Simulation summary

r2SCAN+rVV10 predicts that monoclinic PtSnO₄(CO₂) in P2₁ has a volume of the conventional unit cell (72 atoms) of 877.7 Å³ and a volume per atom of 12.19 Å³. r2SCAN+rVV10 predicts that tetragonal Cs₂PdI₂Br₄ in I4/mmm has a volume of the conventional unit cell (18 atoms) of 629.1 Å³.